Simulation summary

At the MACE-MPA-0 (machine-learned potential) level, Li₂Se₂SnSrTe₂ in Fmm2 shows a transverse acoustic velocity vT in polycrystalline form of 1.617 km/s and a Debye characteristic temperature from elastic data of 174.9 K.

At the PBEsol+D3(BJ) level, Al₃As₂P in I4̄m2 shows a transverse acoustic velocity vT in polycrystalline form of 3.510 km/s and a Debye characteristic temperature from elastic data of 418.4 K.

At the PET-OMat-S (machine-learned potential) level, ordered WRu₃Si₁.₅Ge₀.₅ in I4mm shows a transverse acoustic velocity vT in polycrystalline form of 3.160 km/s and a Debye characteristic temperature from elastic data of 440.8 K.

According to PET-OMat-S (machine-learned potential), AgAu₃Ca₄Pb₈ in I4̄2m (remark: doubtful: it relaxed to a cell whose proportions differ from the given one's by over 8%) has a transverse acoustic velocity vT in polycrystalline form of 1.096 km/s and a Debye characteristic temperature from elastic data of 122.2 K.

At the PET-OMat-S (machine-learned potential) level, ordered NaAgBr₁.₅I₀.₅ in C2 shows a transverse acoustic velocity vT in polycrystalline form of 0.940 km/s and a Debye characteristic temperature from elastic data of 96.76 K.

At the DFT-PBEsol level, Na2CdBr3Cl in Amm2 shows a transverse acoustic velocity vT in polycrystalline form of 1.600 km/s and a Debye characteristic temperature from elastic data of 174.2 K.

According to DFT-PBEsol, Br₂ClCs₂IPd in Pm has a transverse acoustic velocity vT in polycrystalline form of 1.190 km/s and a Debye characteristic temperature from elastic data of 114.2 K.